{"formula": "Ag7Al", "sg": "Fm-3m", "xc": "PET-OMat-S (machine-learned potential)", "volume of the unit cell (32 atoms) [Å³]": 559.4, "volume per atom [Å³]": 17.48}
{"formula": "Ba4Si3O10", "sg": "I4/mmm", "xc": "PBEsol", "volume of the unit cell [Å³]": 406.6, "number of formula units Z": 2}
{"formula": "ZrTiSi2", "sg": "Cmmm", "xc": "PBEsol", "volume of the unit cell [Å³]": 126.6, "number of formula units Z": 2}
{"formula": "double perovskite CaHe2ZrF6", "xc": "HSE06", "volume of the unit cell (Z = 4) [Å³]": 627.6}
{"formula": "Ta2W3Nb2", "sg": "R-3m", "xc": "PET-OMat-S (machine-learned potential)", "volume of the unit cell (hexagonal axes) [Å³]": 361.8, "number of atoms in the cell": 21}
{"formula": "Ru2CoNiAl4", "sg": "Cmmm", "xc": "PBEsol", "volume of the unit cell [Å³]": 198.6, "number of formula units Z": 2}
{"formula": "K6PdGe2", "sg": "R-3m", "xc": "r2SCAN", "volume of the unit cell (hexagonal axes, 27 atoms) [Å³]": 959.8, "volume per atom [Å³]": 35.55}
{"formula": "Pb2HgSeTe2", "sg": "Imm2", "xc": "HSE06", "volume of the unit cell (12 atoms) [Å³]": 368.8}
{"formula": "Sc3HO2S2", "sg": "P3m1", "xc": "r²SCAN+rVV10", "volume of the unit cell (Z = 1) [Å³]": 104.4}
{"formula": "MnAl4", "sg": "I4/m", "xc": "PBEsol", "volume of the unit cell (Z = 2) [Å³]": 141.4}
{"formula": "RhVS3", "sg": "R-3", "xc": "r²SCAN+rVV10", "volume of the unit cell (hexagonal axes, Z = 6) [Å³]": 496.2}
{"formula": "CsOsF6", "sg": "R-3m", "xc": "PBEsol", "volume of the unit cell (hexagonal axes, 24 atoms) [Å³]": 451.8}
{"formula": "LaNiGe2Si", "sg": "I4mm", "xc": "r2SCAN", "volume of the unit cell (Z = 2) [Å³]": 181.5}
{"formula": "Sc4Ti9C11", "sg": "C2/m", "xc": "r2SCAN", "volume of the unit cell (48 atoms) [Å³]": 565.9}
{"formula": "TaVO4", "sg": "Pmm2", "xc": "r²SCAN+U", "volume of the unit cell [Å³]": 800.6, "number of atoms in the cell": 72}
{"formula": "SrFe2O4·H2O", "sg": "Cm", "xc": "r²SCAN+rVV10", "volume of the unit cell [Å³]": 420.8, "number of atoms in the cell": 40}
{"formula": "Y2NiSi3", "sg": "P6/mmm", "xc": "r2SCAN", "volume of the unit cell (Z = 2) [Å³]": 221.4}
{"formula": "Ca3Sc3Ge2TaO14", "sg": "P321", "xc": "PBEsol", "volume of the unit cell [Å³]": 305.4, "number of atoms in the cell": 23, "volume per atom [Å³]": 13.28}
{"formula": "CsNbO3", "sg": "Amm2", "xc": "PBE", "volume of the unit cell (Z = 2) [Å³]": 193.1}
{"formula": "SiGe", "sg": "I-4m2", "xc": "LAK", "volume of the unit cell [Å³]": 265.7, "number of atoms in the cell": 12}
{"formula": "Pb2AlNbO6", "sg": "Pmm2", "xc": "HSE06", "volume of the unit cell (Z = 1) [Å³]": 122.8}
{"formula": "Rh6CdSi3As", "sg": "P-6m2", "xc": "r2SCAN", "volume of the unit cell (11 atoms) [Å³]": 158.4, "volume per atom [Å³]": 14.40}
{"formula": "half-Heusler TiCoSb", "xc": "LAK", "volume of the unit cell (12 atoms) [Å³]": 208.8, "volume per atom [Å³]": 17.40}
{"formula": "Mg4HgSiB4", "sg": "P-6m2", "xc": "r2SCAN", "volume of the unit cell [Å³]": 133.9, "number of formula units Z": 1}